Computed values

Compound & Symmetry & Method & Unit-cell volume (14 atoms) [Å³] \\
\hline
Pu$_2$Ru$_2$CP$_2$ & C2/m & r2SCAN meta-GGA & 236.5 \\